{"formula": "pyrochlore Pr2Tc2O7", "xc": "r2SCAN", "remark": "4f moments left out", "net magnetic moment [μB per formula unit]": 0.00}
{"formula": "tetragonal Zn4PtO5", "sg": "P42/mmc, No. 131", "xc": "r2SCAN", "total spin moment per formula unit [μB]": 0.00}
{"formula": "monoclinic Ba7ZnTa16O48", "sg": "Cm, No. 8", "xc": "B3LYP", "net moment [μB/formula unit]": 0.00}
{"formula": "tetragonal Ti2MnCu2Hg2", "sg": "I4/mmm, No. 139", "xc": "r2SCAN", "total spin moment [μB per formula unit]": 0.00}